r2SCAN gives Zr4GeN2 in Cmcm an absorption cross section per unit volume of a small sphere in water from 400 to 700 nm of 18 μm²/μm³ and an absorption cross section per unit volume of a small sphere in water from 700 to 1350 nm of 5.1 μm²/μm³.
r2SCAN and r2SCAN+rVV10 predicts that wurtzite magnesium telluride in P6_3mc has a static dielectric constant ε0 of 7.2. As measured, MgTe (P63mc) has a static permittivity of 6.1 (β, wurtzite).
r2SCAN predicts that Y2CoAl8 in P4/mmm has an imaginary dielectric function ε2 (interband only) at 3 eV of 20 and an imaginary dielectric function ε2 (interband only) at 5 eV of 9.4.
r2SCAN+U predicts that Ba2CuZnFe2F14 in C2/c has a Ba-site Vzz of -4.37 ×10²¹ V/m², a Ba-site field-gradient asymmetry parameter of 0.41, an absolute value of eQV_zz/h at the barium nucleus of 25.0 MHz, a highest Ba NQR frequency of 12.8 MHz, a Cu-site Vzz of -23.6 ×10²¹ V/m² and a Cu-site field-gradient asymmetry parameter of 0.43.
Boltzmann equation in r2SCAN+U predicts that nickel dichromate in P2_1/c (temperature: 300) (remark: without scattering by spins) has an average lattice thermal conductivity at 300 K (r2SCAN+U) of 3.05 W/m·K, a lattice thermal conductivity along the least conductive direction at 300 K (BTE, r2SCAN+U) of 2.41 W/m·K and a lattice thermal conductivity anisotropy κ_max/κ_min at 300 K (r2SCAN+U, BTE) of 1.59.
r2SCAN gives 6H-perovskite Ba3BiRu2O9 a crystallographic density Dx of 7.08 g cm⁻³.
r2SCAN with HSE06 band edges gives VP on α-Ga2O3(0001) (remark: this method failed its lab check) a Schottky barrier Φn of 0.56 eV and a Schottky barrier Φp of 4.06 eV.
r2SCAN+rVV10 gives C18H15ClN4O2 in P-1 an average C Bader charge of 0.20 e, an average H Bader charge of 0.23 e, an average O Bader charge of -1.24 e, an average N Bader charge of -0.93 e and an average Cl Bader charge of -0.76 e.